Formula  Method  Result
HfSiS(001)/strontium bismuth tantalate (100) interface  r²SCAN+rVV10  closest atomic contact across the interface 2.20 Å; interface dipole Δ -0.476 eV
silver(110)/zinc tin arsenide (110) interface  r²SCAN+rVV10  closest atomic contact across the interface 2.56 Å; interface dipole Δ -0.532 eV
vanadium aluminum carbide (0001)/XeIF7(112) interface  r²SCAN+rVV10  closest atomic contact across the interface 2.02 Å; interface dipole Δ -1.67 eV
ruthenium aluminide (110)/SrN6(011) interface  r²SCAN+rVV10  closest atomic contact across the interface 1.88 Å; interface dipole Δ 0.43 eV
LaRh(001)/6H silicon carbide (10-10) interface  r²SCAN+rVV10  closest atomic contact across the interface 2.28 Å
cubic carbon(111)/praseodymium niobate (010) interface  r²SCAN+rVV10  closest atomic contact across the interface 1.42 Å
Ir3Ge7(110)/cubic cadmium selenide (110) interface  r²SCAN+rVV10  closest atomic contact across the interface 2.52 Å; interface dipole Δ -0.0206 eV
P63/mmc AuSn(10-11) on F-43m BN(110)  r²SCAN+rVV10  closest atomic contact across the interface 2.28 Å; interface dipole Δ 0.01 eV